Compound & Symmetry & Functional & E_above_hull [meV atom⁻¹] & Cohesive energy of the solid [eV atom⁻¹] & N(E$_{F}$) [per eV per atom] & Unenhanced Sommerfeld coefficient γ [mJ/(mol K²)] & Density [g cm⁻³] & SOC-corrected formation energy [eV atom⁻¹] \\
\hline
Ta2Rh5Ga & Pbam & r²SCAN & 0.0 & 6.46 & 0.13 & 2.40 & 13.5 & -0.715 \\